DFT results

Formula; Space group; Case; Functional; ⟨κl⟩ (300 K, BTE, HSE06, one element assigned a different mass) [W/m-K]; Lattice thermal conductivity along the most conductive direction at room temperature from the Boltzmann transport equation (HSE06, atomic mass of one element changed) [W/m-K]; Smallest principal value of the HSE06 BTE lattice thermal conductivity tensor at room temperature with the mass of one element artificially altered [W/m-K]; κL,max/κL,min at room temperature (HSE06 phonon BTE, mass of one element altered); HSE06-BTE mean phonon thermal conductivity κph at room temperature with no isotope disorder and the mass of one element substituted [W/m-K]; Mean frequency-normalised phonon broadening at room temperature from HSE06 Boltzmann transport with one element's atomic mass artificially changed [%]
Mg₄Nb₂O₉; No. 165; temperature: 300, mass of: Nb, mass: 50.9; Boltzmann equation in the hybrid HSE06, with Nb's mass set to 50.9; 7.85; 8.11; 7.71; 1.05; 7.93; 1.77